Calculated properties

Fdd2 PtF4(010) on P63/mmc MoTe2(0001) | r²SCAN+rVV10 | work of separation 0.633 J/m² | shortest distance across 2.74 Å | interface dipole 4.59 eV
Ni3Si(100) grown on CdAs2O6(10-12) | r²SCAN+rVV10 (remark: this method failed a lab check: work of separation) | work of separation 1.94 J/m²
Pr(0001) grown on Cr2AlC(0001) | r²SCAN+rVV10 | work of separation 3.16 J/m² | shortest distance across 2.65 Å | contact potential -1.36 eV
SiTe2(0001) grown on triclinic HfZrO4(101) [baddeleyite (-101)], coincidence cell 3 | r²SCAN+rVV10 (remark: this method failed a lab check: work of separation) | work of separation 0.573 J/m²
LiCl(100) grown on HfS2(0001) | r²SCAN+rVV10 | work of separation 0.211 J/m² | shortest distance across 3.33 Å | interface dipole -0.0310 eV
Sr(001) on top of Ti-terminated TiB2(0001) | r²SCAN+rVV10 | work of separation 1.77 J/m² | work of adhesion (at most twice the metal's surface energy) 0.84 J/m² | contact angle 0 degrees | spacing 2.95 Å
hexagonal MoS2(0001) grown on AlGaAs2(112) [zincblende (110)] | r²SCAN+rVV10 | work of separation 0.255 J/m² | shortest distance across 3.43 Å | interface dipole 0.124 eV
ZnGeAs2(101) grown on CuAlSe2(101), coincidence cell 2 | r²SCAN+rVV10 | work of separation 0.71 J/m² | shortest distance across 2.41 Å | interface dipole -0.51 eV
PbSe(110) grown on MoO3(100) | r²SCAN+rVV10 | work of separation 0.29 J/m² | shortest distance across 2.70 Å | interface dipole -1.74 eV
HoHg(110) grown on AlF3(01-12) | r²SCAN+rVV10 (remark: this method failed a lab check: work of separation) | work of separation 1.03 J/m²
cubic CdSe(110) grown on ZnTe(110) | r²SCAN+rVV10 | work of separation 0.938 J/m² | shortest distance across 2.44 Å
I4/mmm XeF2(101) on P4mm BaTiO3(100) | r²SCAN+rVV10 | work of separation 0.692 J/m² | shortest distance across 2.16 Å | interface dipole -0.871 eV
Pt(100) grown on PbClF(001) | r²SCAN+rVV10 (remark: this method failed a lab check: work of separation) | work of separation 0.935 J/m²
Cd(0001) on NbN(001) (rock salt structure) | r²SCAN+rVV10 | work of separation 1.16 J/m² | work of adhesion (at most twice the metal's surface energy) 0.92 J/m² | contact angle 0 degrees | spacing 2.68 Å
MgGeAs2(110) grown on MgGeP2(110) | r²SCAN+rVV10 | work of separation 1.72 J/m² | shortest distance across 2.32 Å | interface dipole -0.04 eV
ZrRh3(111) grown on BaCu2O2(100) | r²SCAN+rVV10 (remark: this method failed a lab check: work of separation) | work of separation 1.94 J/m²
Ca(111) grown on LaRh(010) | r²SCAN+rVV10 | work of separation 1.16 J/m² | shortest distance across 3.05 Å | contact potential 0.249 eV
Ibam Na3AgO2(112) on Fd-3m Ge(110) | r²SCAN+rVV10 | work of separation 1.32 J/m² | shortest distance across 1.81 Å | interface dipole -2.20 eV
ZrN(100) grown on fcc Co(100), coincidence cell 2 | r²SCAN+rVV10 | work of separation 2.87 J/m² | shortest distance across 2.20 Å | contact potential -2.34 eV
ZrSiO4(100) grown on Ca3AsN(110) | r²SCAN+rVV10 | work of separation 0.954 J/m² | shortest distance across 2.36 Å | interface dipole 1.06 eV
CaSe(100) grown on LiZnP(110), coincidence cell 2 | r²SCAN+rVV10 | work of separation 0.734 J/m² | shortest distance across 2.55 Å | interface dipole -0.494 eV
In(101) on top of NaTaO3(120) | r²SCAN+rVV10 (remark: this method failed a lab check: a work of adhesion's change between two substrates) | work of separation 0.36 J/m² | work of adhesion (at most twice the metal's surface energy) 0.36 J/m² | contact angle 108 degrees
Ta2Ni(110) grown on PtCoO2(0001) | r²SCAN+rVV10 | work of separation 7.34 J/m² | shortest distance across 2.59 Å | contact potential -1.23 eV
ScPdSb(110) grown on Ba2MgWO6(110) | r²SCAN+rVV10 | work of separation 1.14 J/m² | shortest distance across 1.96 Å | interface dipole 1.06 eV